r2SCAN + spin-orbit coupling predicts that Cs2AgBiCl6 double perovskite (Fm-3m) has an intrinsic conductivity normalised by the relaxation time τ at 900 K of 0.00030 ×10¹⁸ per Ω m s. DFT (r2SCAN) gives tetragonal ScSnTe (No. 129) (-0.5% isotropic strain within the (001) plane) a lowest Γ-point phonon frequency excluding acoustic modes (imaginary reported as negative) of 34.92 cm-1. r2SCANh gives BaCa2P2 (P-3m1) (+3% uniaxial strain along [11-20], other dimensions held) a calculated energy gap of 2.26 eV. DFT (r2SCAN) gives a (100) slab of orthorhombic VNiGe (No. 62) (outermost layer V, subsurface Ni) a WF of 3.82 eV.